Computed values

Within DFT (r2SCAN), CaCu2S2 (P-3m1) is found to have a Cv(50 K) of 37.5 J/(mol K), a Cv(100 K) of 76.0 J/(mol K), a Cv(200 K) of 107.0 J/(mol K), a Cv(298 K) of 116.0 J/(mol K), a Cv(600 K) of 122.5 J/(mol K) and a Cv(1000 K) of 124.0 J/(mol K).

CsK2Yb(PO4)2 (P-3m1) was studied in DFT (r2SCAN), where its Cv(50 K) equals 77 J/(mol K), its Cv(100 K) equals 150 J/(mol K), its Cv(200 K) equals 217 J/(mol K), its Cv(298 K) equals 256 J/(mol K), its Cv(600 K) equals 312 J/(mol K) and its Cv(1000 K) equals 335 J/(mol K).

Ba3Hf2MoO9 (C2/m) was studied in r2SCAN+U, where its Cv(50 K) equals 68 J/(mol K), its Cv(100 K) equals 160 J/(mol K), its Cv(200 K) equals 262 J/(mol K), its Cv(298 K) equals 309 J/(mol K), its Cv(600 K) equals 354 J/(mol K) and its Cv(1000 K) equals 366 J/(mol K).

Gd6WO12 (R-3) was studied in DFT (r2SCAN), where its Cv(50 K) equals 76 J/(mol K), its Cv(100 K) equals 179 J/(mol K), its Cv(200 K) equals 315 J/(mol K), its Cv(298 K) equals 382 J/(mol K), its Cv(600 K) equals 446 J/(mol K) and its Cv(1000 K) equals 464 J/(mol K).

C6H8MnN10O2 (Aea2) was studied in r2SCAN+rVV10, where its Cv(50 K) equals 59 J/(mol K), its Cv(100 K) equals 130 J/(mol K), its Cv(200 K) equals 216 J/(mol K), its Cv(298 K) equals 284 J/(mol K), its Cv(600 K) equals 443 J/(mol K) and its Cv(1000 K) equals 545 J/(mol K).

Within r2SCAN+rVV10, CuSeF (C2/m) is found to have a Cv(50 K) of 21.0 J/(mol K), a Cv(100 K) of 44.4 J/(mol K), a Cv(200 K) of 63.9 J/(mol K), a Cv(298 K) of 69.3 J/(mol K), a Cv(600 K) of 73.5 J/(mol K) and a Cv(1000 K) of 74.4 J/(mol K).

Within r2SCAN+rVV10, Bi3InS6 (Cmc21) is found to have a Cv(50 K) of 93 J/(mol K), a Cv(100 K) of 164 J/(mol K), a Cv(200 K) of 219 J/(mol K), a Cv(298 K) of 234 J/(mol K), a Cv(600 K) of 246 J/(mol K) and a Cv(1000 K) of 248 J/(mol K).

Within DFT (r2SCAN), YRh3Si2 (Imma) is found to have a Cv(50 K) of 33.6 J/(mol K), a Cv(100 K) of 77.4 J/(mol K), a Cv(200 K) of 119.4 J/(mol K), a Cv(298 K) of 134.4 J/(mol K), a Cv(600 K) of 145.2 J/(mol K) and a Cv(1000 K) of 148.2 J/(mol K).

Within DFT (r2SCAN), Li2C2O4 (P21/c) is found to have a Cv(50 K) of 18.4 J/(mol K), a Cv(100 K) of 49.6 J/(mol K), a Cv(200 K) of 95.2 J/(mol K), a Cv(298 K) of 122.4 J/(mol K), a Cv(600 K) of 163.2 J/(mol K) and a Cv(1000 K) of 182.4 J/(mol K).

Ba3La2(CO3)5F2 (C2/m) was studied in DFT (r2SCAN), where its Cv(50 K) equals 113 J/(mol K), its Cv(100 K) equals 262 J/(mol K), its Cv(200 K) equals 386 J/(mol K), its Cv(298 K) equals 454 J/(mol K), its Cv(600 K) equals 570 J/(mol K) and its Cv(1000 K) equals 626 J/(mol K).

K3MoO(SH)S3 (Pmn21) was studied in r2SCAN+rVV10, where its Cv(50 K) equals 79 J/(mol K), its Cv(100 K) equals 143 J/(mol K), its Cv(200 K) equals 194 J/(mol K), its Cv(298 K) equals 214 J/(mol K), its Cv(600 K) equals 233 J/(mol K) and its Cv(1000 K) equals 241 J/(mol K).

Within DFT (r2SCAN), Ir3Si4 (Pnma) is found to have a Cv(50 K) of 30.8 J/(mol K), a Cv(100 K) of 75.6 J/(mol K), a Cv(200 K) of 129.5 J/(mol K), a Cv(298 K) of 150.5 J/(mol K), a Cv(600 K) of 168.0 J/(mol K) and a Cv(1000 K) of 172.2 J/(mol K).

Within r2SCAN+rVV10, CdS (R3m) is found to have a Cv(50 K) of 17.6 J/(mol K), a Cv(100 K) of 30.2 J/(mol K), a Cv(200 K) of 42.4 J/(mol K), a Cv(298 K) of 46.2 J/(mol K), a Cv(600 K) of 49.0 J/(mol K) and a Cv(1000 K) of 49.6 J/(mol K). In the lab, CdS (greenockite, P63mc) shows a heat capacity of 47.29 J/(mol K) (298 K).

TmBi2O4Br (P4/mmm) was studied in DFT (r2SCAN), where its Cv(50 K) equals 52.8 J/(mol K), its Cv(100 K) equals 96.8 J/(mol K), its Cv(200 K) equals 147.2 J/(mol K), its Cv(298 K) equals 170.4 J/(mol K), its Cv(600 K) equals 191.2 J/(mol K) and its Cv(1000 K) equals 196.0 J/(mol K).

double perovskite Eu2HoTaO6 was studied in DFT (r2SCAN), where its Cv(50 K) equals 51 J/(mol K), its Cv(100 K) equals 108 J/(mol K), its Cv(200 K) equals 175 J/(mol K), its Cv(298 K) equals 206 J/(mol K), its Cv(600 K) equals 236 J/(mol K) and its Cv(1000 K) equals 245 J/(mol K).

Sr4OF6 (P42/nmc) was studied in DFT (r2SCAN), where its Cv(50 K) equals 50 J/(mol K), its Cv(100 K) equals 138 J/(mol K), its Cv(200 K) equals 221 J/(mol K), its Cv(298 K) equals 248 J/(mol K), its Cv(600 K) equals 267 J/(mol K) and its Cv(1000 K) equals 272 J/(mol K).